{"formula": "NbSbBr", "sg": "P3m1", "xc": "vdW-DF-cx", "volume of the unit cell (3 atoms) [Å³]": 71.50}
{"formula": "hexagonal Cu", "sg": "P6/mmm", "xc": "PET-OMat-S (machine-learned potential)", "conventional cell volume [Å³]": 36.01, "number of atoms in the cell": 3}
{"formula": "trigonal PbZrNSb", "sg": "P3m1", "xc": "DFT (PBE)", "unit-cell volume (4 atoms) [Å³]": 97.21, "volume per atom [Å³]": 24.30}
{"formula": "In3AlSb4", "sg": "Pmm2", "xc": "DFT (PBE)", "unit-cell volume (8 atoms) [Å³]": 278.4}
{"formula": "rhombohedral CsSc₄GeS₄", "sg": "R-3m", "xc": "DFT (r2SCAN)", "unit cell volume (hexagonal axes) [Å³]": 647.7, "number of atoms in the cell": 30, "volume per atom [Å³]": 21.59}
{"formula": "CuC6O6S2F4·6H2O", "sg": "P-1", "xc": "r2SCAN+rVV10", "volume of the unit cell [Å³]": 362.6, "number of formula units Z": 1}
{"formula": "hexagonal SrHgTl", "sg": "P6₃mc", "xc": "DFT (r2SCAN)", "conventional cell volume [Å³]": 179.0, "number of atoms in the cell": 6}
{"formula": "orthorhombic LaRuIrAsP", "sg": "C222", "xc": "DFT (PBEsol)", "unit cell volume (Z = 4) [Å³]": 363.5}
{"formula": "monoclinic KFeTi₂Se₅", "sg": "P2₁/m", "xc": "DFT (r2SCAN)", "volume of the unit cell (18 atoms) [Å³]": 409.9}
{"formula": "hcp Ca", "xc": "DFT (PBEsol)", "volume of the unit cell [Å³]": 81.48, "number of atoms in the cell": 2}
{"formula": "monoclinic CuGaSSe", "sg": "Cc", "xc": "DFT (PBEsol)", "cell volume V [Å³]": 317.2, "number of atoms in the cell": 16, "volume per atom [Å³]": 19.83}
{"formula": "Li4Ni3FeO8", "sg": "C2/m", "xc": "DFT (r2SCAN)", "conventional cell volume [Å³]": 272.0, "number of formula units Z": 2}
{"formula": "tetragonal BaCa₂F₆", "sg": "I4/mmm", "xc": "DFT (r2SCAN)", "unit cell volume [Å³]": 276.8, "number of formula units Z": 2}
{"formula": "orthorhombic Mg₂HgTe₃", "sg": "Imm2", "xc": "r2SCAN+rVV10", "unit-cell volume (Z = 2) [Å³]": 405.7, "volume per atom [Å³]": 33.81}
{"formula": "wurtzite MgSe", "sg": "P63mc", "xc": "MS2", "cell volume [Å³]": 105.0, "number of formula units Z": 2}
{"formula": "Ti6VMnC8", "sg": "P2/m", "xc": "DFT (r2SCAN)", "cell volume [Å³]": 156.5, "number of formula units Z": 1}
{"formula": "Ag2CuPSe4", "sg": "I-4", "xc": "r2SCANh", "cell volume (Z = 2) [Å³]": 373.0}
{"formula": "orthorhombic Al₅As₃O₃", "sg": "Pmm2", "xc": "hybrid DFT (HSE06)", "unit cell volume [Å³]": 211.0, "number of atoms in the cell": 11, "volume per atom [Å³]": 19.18}
{"formula": "wurtzite ZnO", "sg": "P6₃mc", "xc": "WC", "unit cell volume (Z = 2) [Å³]": 47.57}
{"formula": "ScAgPo2", "sg": "P-3m1", "xc": "r2SCAN+rVV10", "cell volume V [Å³]": 112.8, "number of atoms in the cell": 4, "volume per atom [Å³]": 28.19}
{"formula": "tetragonal In₄N₂PAs", "sg": "P-42m", "xc": "DFT-LDA", "cell volume V (8 atoms) [Å³]": 161.7, "volume per atom [Å³]": 20.21}
{"formula": "monoclinic Ba₃TaSe₆", "sg": "C2/m", "xc": "DFT-LDA", "cell volume [Å³]": 597.9, "number of atoms in the cell": 20, "volume per atom [Å³]": 29.90}
{"formula": "BiGe2SbTe5", "sg": "P3m1", "xc": "rVV10", "unit cell volume (9 atoms) [Å³]": 289.1}
{"formula": "monoclinic VO₂F", "sg": "C2", "xc": "DFT (r2SCAN)", "cell volume V [Å³]": 373.8, "number of atoms in the cell": 32, "volume per atom [Å³]": 11.68}